DFT results

With PBEsol+DMFT, we obtain for orthorhombic intermetallic TaRh2 (Cmmm) a Sommerfeld parameter γ of 3.306 mJ/(mol K²).
Calculations on TaVSi2P2 (P4mm) with PBEsol+DMFT yield a Sommerfeld parameter γ of 4.032 mJ/(mol K²).
Calculations on hexagonal intermetallic Y3PdIn5 (P-62m) (uniaxial [1-100] strain of -1.5%) with PBEsol+DMFT yield a Sommerfeld parameter γ of 7.029 mJ/(mol K²).
With PBEsol+DMFT, we obtain for Ti2Si3 (P63/mmc) a Sommerfeld parameter γ of 6.625 mJ/(mol K²).
With PBEsol+DMFT, we obtain for ScV2 (I4/mmm) a Sommerfeld parameter γ of 9.186 mJ/(mol K²).
With PBEsol+DMFT, we obtain for triclinic Ti10ON (P-1) a Sommerfeld parameter γ of 28.97 mJ/(mol K²).
Calculations on W2MoVTe8 (P3m1) (+1.5% biaxial strain in the (0001) plane, other dimensions held) with PBEsol+DMFT yield a Sommerfeld parameter γ of 22.03 mJ/(mol K²).
With PBEsol+DMFT, we obtain for tetragonal SnTiGe2Te2 (P4mm) (uniaxial [001] strain of +2.4%) a Sommerfeld parameter γ of 5.706 mJ/(mol K²).
Calculations on a (001) slab of tetragonal NiBi2O6 (nickel bismuth oxide) (P42/mnm) (film thickness 4.9 Å) with PBEsol+DMFT yield a Sommerfeld parameter γ of 12.627 mJ/(mol K²).
Calculations on tetragonal ScIrRhSi2 (scandium iridium rhodium silicide) (I-4m2) with PBEsol+DMFT yield a Sommerfeld parameter γ of 5.230 mJ/(mol K²).
With PBEsol+DMFT, we obtain for trigonal ZrTiVS6 (zirconium titanium vanadium sulfide) (P3m1) a Sommerfeld parameter γ of 32.031 mJ/(mol K²).
With PBEsol+DMFT, we obtain for a (100) slab of tetragonal intermetallic RhAl8 (I4/mmm) (film thickness 4.2 Å) a Sommerfeld parameter γ of 17.289 mJ/(mol K²).
Experiment gives unstrained NbSe2 (P63/mmc) a Sommerfeld coefficient of 20.49 mJ/(mol K²). With PBEsol+DMFT, we obtain for 2H-NbSe2 (uniaxial [11-20] strain of -1%) a Sommerfeld parameter γ of 8.268 mJ/(mol K²).
With PBEsol+DMFT, we obtain for NbSn2S6 (R-3) a Sommerfeld parameter γ of 6.813 mJ/(mol K²).
Calculations on BaLa2Fe (R3m) with PBEsol+DMFT yield a Sommerfeld parameter γ of 14.840 mJ/(mol K²).
With PBEsol+DMFT, we obtain for tetragonal NdNiSb2 (neodymium nickel antimonide) (P4/nmm) a Sommerfeld parameter γ of 7.588 mJ/(mol K²).